| Crystal | Symmetry | Functional | Result |
|---|---|---|---|
| TaVW2C3 (tantalum vanadium tungsten carbide) | R3m, rhombohedral | r2SCAN | cell volume V (hexagonal axes, 21 atoms) 235.1 Å³; volume per atom 11.19 Å³ |
| La-Zn-Cu compound La2Zn2Cu | C2/m, monoclinic | r2SCAN | cell volume V (Z = 4) 463.5 Å³; volume per atom 23.17 Å³ |
| alpha-Li3N | - | PET-OMATPES (a learned potential that was trained on r2SCAN), at its own relaxed structure and not DFT's | cell volume V (Z = 1) 43.60 Å³; volume per atom 10.90 Å³ |
| Zn3In2O6 (zinc indium oxide) | R3m, rhombohedral | PBE | cell volume V (hexagonal axes, Z = 3) 436.9 Å³ |
| CaAlC2 (calcium aluminum carbide) | P1, triclinic | r2SCAN+rVV10 | cell volume V 629.3 Å³; number of formula units Z 12; volume per atom 13.11 Å³ |
| Hg4PoTe3 | I-42m, tetragonal | r2SCAN+rVV10 | cell volume V (16 atoms) 568.5 Å³; volume per atom 35.53 Å³ |
| zinc blende MgSe | - | PET-MAD-S 1.6 (machine-learned potential) | cell volume V 211.2 Å³; number of formula units Z 4; volume per atom 26.40 Å³ |
| IrAuS4 (iridium gold sulfide) | P2/m, monoclinic | HSE06 | cell volume V 113.0 Å³; number of atoms in the cell 6; volume per atom 18.84 Å³ |
| cuprite (Cu2O) | - | PET-OMat-S (machine-learned potential) | cell volume V 78.56 Å³; number of atoms in the cell 6; volume per atom 13.09 Å³ |
| AlB2N2P | Cm, monoclinic | PET-OMat-S (machine-learned potential) | cell volume V (24 atoms) 315.6 Å³ |
| Mg2Pd4Pt2B (magnesium palladium platinum boride) | I4/mmm, tetragonal | r2SCAN | cell volume V 262.5 Å³; number of formula units Z 2 |
| Sr2CrRuO6 | Fm-3m | r2SCAN+U | cell volume V 471.2 Å³; number of formula units Z 4 |
| In4GaP2As3 | Imm2, orthorhombic | PBEsol | cell volume V 517.3 Å³; number of formula units Z 2; volume per atom 25.86 Å³ |
| RbPbF3 | P63 | r2SCAN | cell volume V (10 atoms) 280.3 Å³; volume per atom 28.03 Å³ |
| LaYGa2O6 | R32 | rSCAN | cell volume V (hexagonal axes, Z = 3) 345.3 Å³ |
| ScTi2Si2 (scandium titanium silicide) | P4/mbm, tetragonal | PET-MAD-S 1.6 (machine-learned potential) | cell volume V 163.5 Å³; number of atoms in the cell 10; volume per atom 16.35 Å³ |
| PdF3 (palladium fluoride) | P321, trigonal | r2SCAN | cell volume V 183.8 Å³; number of atoms in the cell 12 |
| TiGe2 | Immm | PBE | cell volume V (Z = 2) 98.13 Å³; volume per atom 16.35 Å³ |
| tetragonal GeP | - | r2SCAN | cell volume V (Z = 2) 71.31 Å³ |
| Au-Cu-Sn compound Au2CuSn3 | P-3m1, trigonal | SevenNet-l3i5 (machine-learned potential) | cell volume V (Z = 2) 267.4 Å³ |
| CaCu2O3 | Pmmn | r2SCAN | cell volume V 146.0 Å³; number of formula units Z 2 |
| Sc3As2Te | C2/m, monoclinic | LDA | cell volume V (12 atoms) 249.3 Å³ |
| Tb2RuS4 (terbium ruthenium sulfide) | Pbam, orthorhombic | r2SCAN | cell volume V (Z = 2) 280.6 Å³ |
| Sc3InN4 (scandium indium nitride) | I4/mmm, tetragonal | PET-OMat-S (machine-learned potential) | cell volume V 190.7 Å³; number of formula units Z 2; volume per atom 11.92 Å³ |
| Ce2SbTe | P4/mmm, tetragonal | r2SCAN+rVV10 | cell volume V 133.2 Å³; number of atoms in the cell 4; volume per atom 33.31 Å³ |
| InRh3S6 (indium rhodium sulfide) | I4_1/amd, tetragonal | r2SCAN+rVV10 | cell volume V (Z = 8) 1546 Å³; volume per atom 19.32 Å³ |
| Ni3In2Se2 (nickel indium selenide) | R-3m, rhombohedral | TPSS | cell volume V (hexagonal axes, 21 atoms) 356.3 Å³ |
| Ba2NbMoO6 | Fm-3m | r2SCAN+U | cell volume V (40 atoms) 557.2 Å³; volume per atom 13.93 Å³ |
| Hf6RhAs2 (hafnium rhodium arsenide) | P-62m, hexagonal | r2SCAN | cell volume V 173.2 Å³; number of atoms in the cell 9 |
| YB6 (yttrium boride) | Pm-3m, cubic | r2SCAN | cell volume V (Z = 1) 68.39 Å³ |
| Ti-Zn-Al compound TiZnAl2 | P4/mmm, tetragonal | r2SCAN+rVV10 | cell volume V (Z = 1) 59.76 Å³ |
| La-Cu-In compound La2CuIn | Fm-3m, cubic | PBEsol | cell volume V 429.9 Å³; number of atoms in the cell 16; volume per atom 26.87 Å³ |